[GGA-PBEsol] BiSbTe2Se2 in Cm (remark: doubtful: the cell's symmetry or starting geometry may have kept it from a lower structure): conventional cell volume (Z = 2) = 384.9 Å³
[GGA-PBEsol] Hf3Nb3CN5 in P2/m: conventional cell volume (12 atoms) = 132.9 Å³
[r2SCAN+rVV10] ordered AgI₀.₅Br₀.₅ in I-42d: conventional cell volume (16 atoms) = 512.5 Å³
[HSE03] In₂GeS in R-3m: conventional cell volume (hexagonal axes, Z = 3) = 272.0 Å³
[r2SCAN+U] MnOF in R-3m: conventional cell volume (hexagonal axes, Z = 6) = 182.7 Å³
[r²SCAN] Sc2Zr3C4 in C2/m: conventional cell volume = 262.4 Å³, number of atoms in the cell = 18
[r²SCAN] VCrB₄ in R-3m: conventional cell volume (hexagonal axes, 36 atoms) = 279.7 Å³
[TM] BaZnGa3 in I-4m2: conventional cell volume = 211.6 Å³, number of atoms in the cell = 10
[GGA-PBE] ordered In₀.₅Ga₀.₅N in P3m1: conventional cell volume = 55.62 Å³, number of atoms in the cell = 4, volume per atom = 13.91 Å³
[SOGGA] ordered GaAs₀.₈₇₅Sb₀.₁₂₅ in I-42m: conventional cell volume (32 atoms) = 739.2 Å³
[r²SCAN] Ac₄O₂S₃F₂ in P-3m1: conventional cell volume = 240.5 Å³, number of formula units Z = 1, volume per atom = 21.86 Å³
[PET-MAD-S 1.6 (machine-learned potential)] Hf₂TaNbGe₂ in P-4m2: conventional cell volume (6 atoms) = 109.5 Å³
[r²SCAN] PrTa₃O₉ in Cmmm: conventional cell volume (Z = 8) = 1450 Å³, volume per atom = 13.94 Å³
[r²SCAN] bismuth niobate in I4₁/a: conventional cell volume (Z = 4) = 321.3 Å³, volume per atom = 13.39 Å³
[r2SCAN+rVV10] RbBa₄Bi₃O in I4/mcm: conventional cell volume = 1377 Å³, number of atoms in the cell = 36
[r²SCAN] TaMo2Ga2B4 in Pmma: conventional cell volume = 193.9 Å³, number of formula units Z = 2
[r2SCAN+rVV10] Lu₂FeCF₂ in Immm: conventional cell volume (Z = 2) = 163.0 Å³, volume per atom = 13.58 Å³
[r2SCAN+rVV10] Sb₃Te₅ in P2₁/m: conventional cell volume = 1072 Å³, number of atoms in the cell = 32, volume per atom = 33.50 Å³
[HSEsol] Zn₈AlSi₇Sb₁₆ in I-4: conventional cell volume (Z = 2) = 1723 Å³
[SevenNet-0 (machine-learned potential)] Hg2AsCl in P3m1: conventional cell volume (Z = 1) = 109.8 Å³
[HISS] Mg₂YPd₂ in I4/mmm: conventional cell volume (Z = 2) = 203.5 Å³, volume per atom = 20.35 Å³
[LDA] ZnSc₂SnN₄ in Pm: conventional cell volume = 108.3 Å³, number of formula units Z = 1
[GGA-PBEsol] barium monosilicide in Cmcm: conventional cell volume = 243.4 Å³, number of formula units Z = 4
[GFN1-xTB (tight binding)] In4PAs2Sb in P3m1: conventional cell volume = 232.9 Å³, number of formula units Z = 1
[r²SCAN] La₂Pt₆Zn in P-3m1: conventional cell volume = 171.0 Å³, number of atoms in the cell = 9
[r2SCAN+rVV10] InGaS₃ in P31c: conventional cell volume (Z = 14) = 1595 Å³
[GGA-PBEsol] B2 PdAl: conventional cell volume (Z = 1) = 28.19 Å³, volume per atom = 14.09 Å³
[PBE+U] Cs3FeZn2F9 in P63/mmc: conventional cell volume = 501.3 Å³, number of atoms in the cell = 30, volume per atom = 16.71 Å³
[r2SCAN+D3(BJ)] Hf₃ZrSe₃Te₅ in P3m1: conventional cell volume = 344.3 Å³, number of atoms in the cell = 12, volume per atom = 28.69 Å³
[rVV10] Sn₃SeS₅ in R3: conventional cell volume (hexagonal axes) = 653.0 Å³, number of formula units Z = 3
[r2SCAN+D3(BJ)] ZrSn₃S₆Te₂ in P3m1: conventional cell volume (12 atoms) = 299.6 Å³
[GGA-PBE] NaCl-type rubidium chloride: conventional cell volume (8 atoms) = 300.6 Å³